Simulation summary

Crystal; Space group; Case; Theory; Remark; Result
GeTeBr; C2/m; -; r2SCAN+rVV10; -; "energy above the ground-state hull 37 meV per atom; atomization energy per atom 2.96 eV atom⁻¹; theoretical density 4.93 g/cm³; ΔH_f (incl. SOC) -0.273 eV atom⁻¹"
strontium metaborate; #60; N_O center, site 8d at 0.21 0.35 0.15; r2SCAN with HSE06 band edges; -; emission FWHM at room temperature for electron capture in charge state 0 0.94 eV
Au2Y2GeSi; #156; -; r²SCAN; metallic, and in good metals electrons carry most of the heat; "bulk/shear modulus ratio 2.13; longitudinal wave speed c_L 4.21 km s⁻¹; transverse sound velocity 2.26 km s⁻¹; average elastic wave velocity v_m 2.53 km s⁻¹; Debye temperature T_D 274 K; lower limit of lattice thermal conductivity 0.64 W m-1 K-1"
ThSiTe; I4/mmm; -; r2SCAN+rVV10; -; "bandwidth of hyperbolic dispersion 0.58 eV; ⟨ε_2^inter⟩ (800–2500 nm) 5.5"
MgPbK2O4; #10; -; r²SCAN; -; "energy above the ground-state hull 37 meV per atom; atomization energy per atom 3.96 eV atom⁻¹; theoretical density 5.45 g/cm³; ΔH_f (incl. SOC) -1.728 eV atom⁻¹"
HfInCuTe3; #62; -; r2SCAN+rVV10; -; "mean Bader effective charge Q_B of Cu 0.15 e; mean Bader effective charge Q_B of In 0.60 e; mean Bader effective charge Q_B of Hf 1.79 e; mean Bader effective charge Q_B of Te -0.85 e"
Sc2PdBaSe4; #63; -; r²SCAN; -; centroid of the occupied Se 4p PDOS (E_VBM = 0) -3.47 eV
PdSrAs(11-20); #194; 4.2 Å film; HISS; -; surface IP 4.35 eV